First-principles data

When orthorhombic lithium cobalt bromide (Li2CoBr4) [Cmmm] is calculated with r²SCAN+U, the total magnetic moment is 0.00 μB per formula unit.

We ran r²SCAN on monoclinic lanthanum iridium rhodium oxide (La6IrRhO14) [C2/m] (remark: another spin order may be lower) and found that its total magnetic moment is 4.00 μB per formula unit.

We ran HSE on cubic Mn-Rh-Co-Al compound MnRhCoAl [P-43m] (remark: another spin order may be lower) and found that its total magnetic moment is 5.16 μB per formula unit.

We ran r²SCAN+rVV10 on hexagonal CeI2F [P6_3/mmc] and found that its total magnetic moment is 0.00 μB per formula unit.

We ran r²SCAN+rVV10 on Lu2Y5N6F2 [R-3m] and found that its total magnetic moment is 0.00 μB per formula unit.

We ran GGA-PBE on tetragonal Mn-Cu-Au-In compound Mn2CuAuIn8 [P422] and found that its total magnetic moment is 0.26 μB per formula unit.

We ran r²SCAN+U on cubic sodium barium molybdenum oxide (NaBa2MoO6) [Fm-3m] and found that its total magnetic moment is 1.0 μB per formula unit.

We ran r²SCAN+U on CeRe2O7 [Cmcm] (remark: the magnetic order is undecided) and found that its total magnetic moment is 2.20 μB per formula unit.

When orthorhombic W-Mn compound WMn [Cmmm] is calculated with GGA-PBE (remark: another spin order may be lower), the total magnetic moment is 1.24 μB per formula unit.

When monoclinic Cs2Ge2Te5 [C2/c] is calculated with r²SCAN+rVV10, the total magnetic moment is 0.00 μB per formula unit.

When rhombohedral antimony nitride (SbN) [R3m] is calculated with r²SCAN, the total magnetic moment is 0.00 μB per formula unit.

We ran GGA-PBEsol on UAs [P63/mmc] and found that its total magnetic moment is 2.78 μB per formula unit.

When orthorhombic rubidium gold arsenide (Rb2AuAs) [Cmcm] is calculated with HSEsol, the total magnetic moment is 0.00 μB per formula unit.

We ran r²SCAN+rVV10 on antiperovskite AlY3C and found that its total magnetic moment is 0.00 μB per formula unit.

When trigonal Mn-Ni-Ga compound MnNi3Ga2 [P-3m1] is calculated with HSE (remark: other calculations of this phase find no net moment), the total magnetic moment is 6.04 μB per formula unit.

When triclinic manganese fluoride (Mn7F18) [P-1] is calculated with r²SCAN+U, the total magnetic moment is 31.0 μB per formula unit.

We ran r²SCAN on monoclinic Ti-Nb-Cu compound TiNbCu [P2_1/m] and found that its total magnetic moment is 0.46 μB per formula unit.

We ran r²SCAN on monoclinic MoLi47O23N [Pm] and found that its total magnetic moment is 0.00 μB per formula unit.

We ran LAK on RhCoAl2 [P4/mmm] and found that its total magnetic moment is 0.40 μB per formula unit.

When tetragonal calcium tin sulfide (Ca2SnS4) [P-4] is calculated with r²SCAN+rVV10, the total magnetic moment is 0.00 μB per formula unit.

We ran r²SCAN on tetragonal gadolinium nickel phosphide (GdNi2P2) [I4/mmm] and found that its total magnetic moment is 0.00 μB per formula unit.

We ran HSE06+D3 on chalcopyrite AgAlSe2 [I-42d] and found that its total magnetic moment is 0.00 μB per formula unit.

When trigonal iron nickel germanide (Fe2Ni3Ge) [P-3m1] is calculated with TM (remark: another spin order may be lower), the total magnetic moment is 5.99 μB per formula unit.

When PuCo3 [R-3m] is calculated with DFT-LDA (remark: doubtful; another spin order may be lower), the total magnetic moment is 1.79 μB per formula unit.

When cubic Co4Fe8SiGe3 [P-43m] is calculated with GGA-PBEsol (remark: another spin order may be lower), the total magnetic moment is 19.80 μB per formula unit.

We ran r²SCAN on hexagonal potassium mercury selenide (K2Hg3Se) [P-62m] and found that its total magnetic moment is 0.00 μB per formula unit.

When orthorhombic gadolinium aluminate is calculated with vdW-DF2 (remark: in its own antiferromagnetic order), the total magnetic moment is 0.00 μB per formula unit.

When TbMn4Al8 [I4/mmm] is calculated with r²SCAN (remark: 4f moments left out), the total magnetic moment is 0.00 μB per formula unit.

When trigonal Nd-Hg compound Nd2Hg7 [P-3m1] is calculated with r²SCAN (remark: 4f moments left out), the total magnetic moment is 0.00 μB per formula unit.

We ran r²SCAN on triclinic CoGe13Si17P [P1] and found that its total magnetic moment is 0.00 μB per formula unit.

We ran r²SCAN on BaTa2O3(AsO4)2 [R-3m] and found that its total magnetic moment is 0.00 μB per formula unit.

We ran HSE on hexagonal lutetium iron silicide (LuFeSi) [P-62m] (remark: doubtful: the cell isn't fully relaxed; another spin order may be lower) and found that its total magnetic moment is 2.87 μB per formula unit.